Computed values

Zinc-site lithium (LiZn) in wurtzite ZnO was studied in DD-RSH-CAM (remark: further charges may be stable), where its photoluminescence linewidth at 300 K for recombination of a conduction-band electron with the defect in charge state 0 equals 0.69 eV.

Within r2SCAN+rVV10 with HSE06 band edges, magnesium-site chromium (CrMg) in ordered MgTe0.5Se0.5 [No. 8] (site 2a at 0.23 0 0.74) is found to have a free-to-bound emission linewidth at 300 K (hole capture in charge state -1) of 0.30 eV.

An oxygen-site vacancy (VO) in BiBO3 [No. 14] (site 4e at 0.26 0.02 0.36) was studied in r2SCAN with HSE06 band edges (remark: further charges may be stable), where its free-to-bound emission linewidth at 300 K (hole capture in charge state 0) equals 0.62 eV.

Within r2SCAN with HSE06 band edges, a fluorine-site vacancy (VF) in BaAl(BO3)F2 [No. 190] (remark: further charges may be stable) is found to have a free-to-bound emission linewidth at 300 K (hole capture in charge state 0) of 0.88 eV.

A zinc-site vacancy (VZn) in Zn3TeS2 [No. 9] (site 4a at 0.04 0.24 0.5) was studied in r2SCAN with HSE06 band edges, where its photoluminescence linewidth at 300 K for recombination of a conduction-band electron with the defect in charge state -1 equals 0.36 eV.

Within r2SCAN with HSE06 band edges, arsenic-site silicon (SiAs) in NASICON-type NaHf2(AsO4)3 (remark: further charges may be stable) is found to have a photoluminescence linewidth at 300 K for recombination of a conduction-band electron with the defect in charge state 0 of 0.80 eV.

Within r2SCAN with HSE06 band edges, gallium-site magnesium (MgGa) in Y3Ga5O12 [No. 230] (site 16a at 0 0 0) (remark: further charges may be stable) is found to have a photoluminescence linewidth at 300 K for recombination of a conduction-band electron with the defect in charge state 0 of 0.66 eV.

Al on Ge's site in Ca2GeO4 [Pnma] was studied in HSE06 (remark: further charges may be stable), where its photoluminescence linewidth at 300 K for recombination of a conduction-band electron with the defect in charge state 0 equals 0.78 eV.

Hydrogen in an interstitial position (H_i) in Ga4TiO8 [No. 12] was studied in r2SCAN with HSE06 band edges (remark: further charges may be stable), where its free-to-bound emission linewidth at 300 K (hole capture in charge state 0) equals 0.60 eV.

Within r2SCAN+rVV10 with HSE06 band edges, F on O's site in SrBi2O4 [C2/m] (site 4i at 0.33 0 0.58) is found to have a free-to-bound emission linewidth at 300 K (hole capture in charge state -1) of 0.46 eV.

Within r2SCAN+rVV10 with HSE06 band edges, selenium-site phosphorus (PSe) in AlSiSe3 [No. 162] is found to have a photoluminescence linewidth at 300 K for recombination of a conduction-band electron with the defect in charge state 0 of 0.42 eV.

A selenium antisite on the zinc site (SeZn) in ordered ZnTe0.5Se0.5 [No. 156] (site 1b at 1/3 2/3 0.47) was studied in r2SCAN+rVV10 with HSE06 band edges (remark: further charges may be stable), where its free-to-bound emission linewidth at 300 K (hole capture in charge state -2) equals 0.22 eV.

O vacancy in CaV2O6 [C2/m] (site 4i at 0.09 0 0.73) was studied in r2SCAN with HSE06 band edges (remark: further charges may be stable), where its photoluminescence linewidth at 300 K for recombination of a conduction-band electron with the defect in charge state +2 equals 0.61 eV.

Within r2SCAN+rVV10 with HSE06 band edges, a selenium interstitial (Se_i) in 2H-MoSe2 (remark: further charges may be stable) is found to have a free-to-bound emission linewidth at 300 K (hole capture in charge state -2) of 0.18 eV.

A strontium interstitial (Sr_i) in ordered Ba0.25Sr0.75O [No. 65] was studied in r2SCAN with HSE06 band edges (remark: further charges may be stable), where its free-to-bound emission linewidth at 300 K (hole capture in charge state +1) equals 0.55 eV.

N on O's site in Ba2CaPd3O6 [Fmmm] (site 16m at 0 0.12 0.19) was studied in r2SCAN with HSE06 band edges, where its photoluminescence linewidth at 300 K for recombination of a conduction-band electron with the defect in charge state 0 equals 0.44 eV.